Computed values

Calculations on Tl₂PtF₆ (Fm3̄m) with HSE06 yield a volume of the unit cell of 681.0 Å³ and a number of formula units Z of 4.

With PBE, we obtain for InLiO (P4/mmm) a volume of the unit cell (3 atoms) of 41.37 Å³ and a volume per atom of 13.79 Å³.

Calculations on YPbGe (Cmcm) with r2SCAN yield a volume of the unit cell (12 atoms) of 303.0 Å³ and a volume per atom of 25.25 Å³.

With r2SCAN+rVV10, we obtain for Pb₃TeSe₈ (R3̄m) a volume of the unit cell (hexagonal axes) of 966.1 Å³ and a number of formula units Z of 3.

Calculations on Au₅Sn₇ (C2/m) with r2SCAN yield a volume of the unit cell of 582.5 Å³ and a number of atoms in the cell of 24.

Calculations on VNiGe2Si2 (F222) with PBE yield a volume of the unit cell (Z = 4) of 334.2 Å³.

Calculations on BaAs3 (C2/m) with r2SCAN+rVV10 yield a volume of the unit cell (16 atoms) of 439.0 Å³.

Calculations on BaCr₂Te₄ (C2/m) with r2SCAN yield a volume of the unit cell (84 atoms) of 2516 Å³.

With r2SCAN, we obtain for CdHgZn2Te4 (R3m) a volume of the unit cell (hexagonal axes, 24 atoms) of 765.7 Å³.

Calculations on Mg₃Al (Fm3̄m) with PBEsol yield a volume of the unit cell of 328.2 Å³, a number of formula units Z of 4 and a volume per atom of 20.51 Å³.

With r2SCAN, we obtain for Fe₂PtB₂ (P4/mbm) a volume of the unit cell (Z = 2) of 100.1 Å³.

With PBEsol, we obtain for Zr₂ZnIn (P4/mmm) a volume of the unit cell of 77.84 Å³ and a number of atoms in the cell of 4.